Simulation summary

At the r²SCAN level, Ir2CaP (I41/amd) shows an ε2^inter(3 eV) of 13 and an ε2^inter(5 eV) of 7.1.
According to r²SCAN, Sn2GaAu7Sb2 (I4/mmm) has an ε2^inter(0.5 eV) of 92, an ε2^inter(0.75 eV) of 55, an ε2^inter(1 eV) of 40, an ε2^inter(1.25 eV) of 27, an ε2^inter(1.5 eV) of 19 and an ε2^inter(2 eV) of 15.
At the r²SCAN level, Al6VTi (P4/mmm) shows an ε2^inter(3 eV) of 24 and an ε2^inter(5 eV) of 21.
At the r²SCAN level, Al5Mg7Ca (Imm2) shows an ε2^inter(0.5 eV) of 154, an ε2^inter(0.75 eV) of 98, an ε2^inter(1 eV) of 71, an ε2^inter(1.25 eV) of 51, an ε2^inter(1.5 eV) of 35 and an ε2^inter(2 eV) of 21.
According to r²SCAN, MoZn (P21/m) has an ε2^inter(0.5 eV) of 51, an ε2^inter(0.75 eV) of 46, an ε2^inter(1 eV) of 35, an ε2^inter(1.25 eV) of 29, an ε2^inter(1.5 eV) of 27 and an ε2^inter(2 eV) of 28.
According to r²SCAN, Sn2AuBa (Cmcm) has an ε2^inter(0.5 eV) of 44, an ε2^inter(0.75 eV) of 29, an ε2^inter(1 eV) of 20, an ε2^inter(1.25 eV) of 17, an ε2^inter(1.5 eV) of 18 and an ε2^inter(2 eV) of 15.
According to r²SCAN, Pt3Ni2La (P6/mmm) has an ε2^inter(0.5 eV) of 65, an ε2^inter(0.75 eV) of 60, an ε2^inter(1 eV) of 57, an ε2^inter(1.25 eV) of 44, an ε2^inter(1.5 eV) of 34 and an ε2^inter(2 eV) of 23.
At the r²SCAN level, UPtCsO6 (Imma) shows an ε2^inter(0.5 eV) of 6.0, an ε2^inter(0.75 eV) of 2.2, an ε2^inter(1 eV) of 1.4, an ε2^inter(1.25 eV) of 2.2, an ε2^inter(1.5 eV) of 0.55 and an ε2^inter(2 eV) of 0.60.
According to r²SCAN, AgPt3Ni2 (P4/mmm) has an ε2^inter(3 eV) of 11 and an ε2^inter(5 eV) of 4.9.
At the r²SCAN+rVV10 level, Bi3Nd5 (P63/mcm) shows an ε2^inter(0.5 eV) of 25, an ε2^inter(0.75 eV) of 12, an ε2^inter(1 eV) of 11, an ε2^inter(1.25 eV) of 14, an ε2^inter(1.5 eV) of 17 and an ε2^inter(2 eV) of 12.
At the r²SCAN level, Sn3Ca5Sr2N2 (Cmmm) shows an ε2^inter(3 eV) of 9.9 and an ε2^inter(5 eV) of 5.7.
At the r²SCAN level, ordered NiSn0.5Ge0.5 (Pbcm) shows an ε2^inter(0.5 eV) of 75, an ε2^inter(0.75 eV) of 35, an ε2^inter(1 eV) of 22, an ε2^inter(1.25 eV) of 18, an ε2^inter(1.5 eV) of 15 and an ε2^inter(2 eV) of 17.
At the r²SCAN level, Ag2Y5Sb (I4/mcm) shows an ε2^inter(3 eV) of 6.9 and an ε2^inter(5 eV) of 6.0.
At the r²SCAN+rVV10 level, Nb2TiS6 (C2/m) shows an ε2^inter(3 eV) of 3.3 and an ε2^inter(5 eV) of 10.
At the r²SCAN level, Ga2IrHf6 (P-62m) shows an ε2^inter(3 eV) of 16 and an ε2^inter(5 eV) of 11.
According to r²SCAN, IrCo2Nb (P4/mmm) has an ε2^inter(3 eV) of 29 and an ε2^inter(5 eV) of 9.2.